formula & symmetry & method & remark & result \\
\hline
Nb$_{2}$PdSi$_{2}$ & P4/mbm, no. 127 & SevenNet-l3i5 (machine-learned potential) & doubtful: it relaxed to a cell whose proportions differ from the given one's by over 8% & unit-cell volume 153.7 Å³; number of atoms in the cell 10; volume per atom 15.37 Å³ \\
HfTiCSb & P6$_{3}$mc, no. 186 & BEEF-vdW & - & unit-cell volume 130.5 Å³; number of atoms in the cell 8 \\
La3Ni2Ga3 & Cmcm & r2SCAN meta-GGA & - & unit-cell volume (32 atoms) 708.8 Å³ \\
KO$_{3}$Cl & Pnma, no. 62 & DFT (PBE) & - & unit-cell volume (20 atoms) 375.8 Å³ \\
Cs$_{4}$AuI$_{2}$Cl & P-1, no. 2 & r2SCAN meta-GGA & - & unit-cell volume (16 atoms) 842.0 Å³ \\
ZnGaF$_{6}$ & R-3, no. 148 & r2SCAN meta-GGA & - & unit-cell volume (hexagonal axes) 280.1 Å³; number of formula units Z 3; volume per atom 11.67 Å³ \\
MgCd$_{7}$O$_{8}$ & P3m1, no. 156 & HSE06 hybrid DFT & - & unit-cell volume 250.6 Å³; number of formula units Z 1 \\
Mg$_{3}$Mn$_{2}$VO$_{6}$ & C2, no. 5 & r²SCAN+U & - & unit-cell volume (24 atoms) 240.0 Å³ \\
Mg$_{2}$STe & P3m1, no. 156 & DFT (PBEsol) & - & unit-cell volume 220.4 Å³; number of formula units Z 2; volume per atom 27.54 Å³ \\
ScGeS & P4/nmm, no. 129 & rMS-RPBEl & - & unit-cell volume 110.7 Å³; number of atoms in the cell 6 \\
Rb2Lu2Ti3O10 & P21/c & r2SCAN meta-GGA & - & unit-cell volume (34 atoms) 443.0 Å³ \\
Ti$_{2}$MoRu$_{4}$Ag & P4/mmm, no. 123 & r2SCAN meta-GGA & - & unit-cell volume 118.5 Å³; number of atoms in the cell 8 \\